| formula | symmetry | system | functional | remark | result |
|---|---|---|---|---|---|
| monoclinic Mn-Pd-Pt compound MnPd₂Pt₈ | C2/m | - | r2SCAN | - | Bader partial charge averaged over Mn sites 1.13 e; Bader partial charge averaged over Pd sites 0.12 e; Bader partial charge averaged over Pt sites -0.17 e |
| rhombohedral Na₂SrBe₂F₈ (sodium strontium beryllium fluoride) | R3̄m | - | SevenNet-0+D3(BJ) (machine-learned potential) | - | lowest optical phonon frequency at Γ (imaginary shown as negative) -86.58 1/cm |
| cubic Ba₂ZrTiO₆ (barium zirconium titanium oxide) | Fm3̄m | O vacancy defect, in the growth that favours it most | r²SCAN with HSE06 band edges | - | defect formation energy E^f for a mid-gap Fermi level -2.18 eV |
| rhombohedral tricalcium silicate | R3m | -2.4% biaxial strain in the (10-10) plane | PET-OMAD-S+D3(BJ) (machine-learned potential) | - | lowest optical phonon frequency at Γ (imaginary shown as negative) 33.49 1/cm |
| monoclinic Ag2 In2 Se6 Si1 | Cc | - | r²SCAN+rVV10 | - | net spin moment 0.0 μB per atom |
| RbTlNiCl6 | P312 | - | r²SCAN+U+rVV10 | - | me* in the ab plane 1.3 m_e; me* along c 1.6 m_e |
| Y3MgAlS7 | P63 | - | r2SCAN | - | B0 62 GPa |
| monoclinic hydrogen hexatitanate | C2/m | at 300 K | r2SCAN | - | median group velocity of heat-carrying phonons along the direction of lowest thermal conductivity 2.1 km/s |
| trigonal C1 S1 Ta2 Te1 | P3m1 | - | r²SCAN+rVV10 | - | unscreened Drude ħω_p 2.20 eV; lowest principal unscreened plasma frequency 0.62 eV; lowest bulk plasmon energy 21.28 eV; total solar absorptance of an opaque surface 50 %; width of the energy range where the principal components of Re ε differ in sign 0.00 eV |
| monoclinic Pd-Pt-Au compound Pd₂Pt₃Au | C2/m | - | r2SCAN | - | palladium 4d density of states at the Fermi energy per eV per palladium atom 1.33; platinum 5d density of states at the Fermi energy per eV per platinum atom 1.87; gold 5d density of states at the Fermi energy per eV per gold atom 0.44 |
| orthorhombic Co-Ni-Ga compound Co₂NiGa₂ | Cmcm | - | r2SCAN | - | net spin moment 0.5 μB per atom |
| hexagonal Y-Ir-Pd-Sn compound Y₃Ir₂PdSn₃ | P6̄2m | (112̄1) surface, outermost layer Pd, subsurface Sn | r2SCAN | - | workfunction 4.2 eV |
| SmRh(110) (Pm3̄m) on a ZrO₂(110) (Fm3̄m) substrate | - | - | r²SCAN+rVV10 | - | shortest distance across the interface 2.33 angstrom; interfacial dipole 0.443 eV |
| tetragonal Ca-Ir-Pd-Ga compound Ca₂Ir₃PdGa₄ | P4̄m2 | - | r2SCAN | - | Drude plasma frequency 4.05 eV; root mean square (RMS) electron velocity on the Fermi surface 5.76 ×10⁵ m/s; ρ0λ product 17.9 ×10⁻¹⁶ Ω m²; minimum unscreened plasma frequency 3.41 eV; Drude plasma energy (maximum over directions) 4.33 eV; ρλ along the most favorable axis 15.5 ×10⁻¹⁶ Ω m² |
| monoclinic K₂Cu₂NpSe₄ (potassium copper neptunium selenide) | C2/m | - | r²SCAN+rVV10 | - | separation of the two highest valence bands in the VBM spin channel 0.03 eV |
| monoclinic Bi1 Se1 Te1 | C2/m | at 600 K | r²SCAN+rVV10 | - | median speed of the phonons responsible for heat conduction along the easiest heat-flow direction 1.2 km/s; median lifetime of phonons carrying heat along the best-conducting direction 6.5 ps |
| orthorhombic Mg-In compound Mg₅In₃ | Fmmm | (110) surface, outermost layer Mg₅In₃, subsurface Mg₅In₃ | r2SCAN | - | displacement of surface magnesium atoms away from the middle of the slab 0.01 angstrom |
| monoclinic Cs₂Rb₃PuO₆ (cesium rubidium plutonium oxide) | C2/m | - | r²SCAN+U | - | magnetization 0.044 T |
| Rb2NbF6 | P-3m1 | - | r2SCAN | - | constant-volume specific heat (Cv, 298 K) 0.528 J g⁻¹ K⁻¹ |
| tetragonal KAgH₃ (potassium silver hydride) | I4/mmm | - | MS2 | doubtful: it includes the strain energy of another functional's geometry | ΔEf 0.0 eV/atom |
| cubic O1 Te3 Zn4 | P4̄3m | -1.5% biaxial strain in the (001) plane | PBEsol | without LO-TO splitting | highest Γ-point phonon frequency 346 1/cm |
| cubic As3 In4 P1 | P4̄3m | at 600 K | r²SCAN+rVV10 | - | cubic force at classical thermal amplitudes (% of harmonic) 25; four-phonon scattering as a percentage of all scattering of heat-carrying phonons 43; tunnelling contribution as a percentage of thermal conductivity 2 |
| monoclinic Al2 Cu2 S3 Se1 | C2 | N-on-Se substitution | r²SCAN with HSE06 band edges | further charges may be stable | (0/-1) acceptor level above the valence band 0.68 eV; (0/-1) acceptor level below the conduction band 2.17 eV |
| tetragonal Ba2 Bi1 Ca2 O1 P1 | I4mm | - | r²SCAN + spin-orbit coupling | The undoped crystal's own electrons and holes change the coefficient by 10 μV/K or more up to 10¹⁸ per cm³ at 300 K, up to 10¹⁹ at 600 K and up to 10¹⁹ at 900 K, and the second set's often at heavier doping and lower temperature too. Those values hang on the gap, and on giving electrons and holes the same relaxation time. r2SCAN usually makes a gap too narrow. HSE06 gives these bands a gap of 0.37 eV | thermoelectric power of the undoped crystal parallel to the a axis at 600 K -2 uV/K; thermoelectric power of the undoped crystal parallel to the a axis at 900 K -2 uV/K; c-axis Seebeck coefficient αc (undoped, T = 300 K) -283 uV/K; c-axis Seebeck coefficient αc (undoped, T = 600 K) -243 uV/K; c-axis Seebeck coefficient αc (undoped, T = 900 K) -197 uV/K |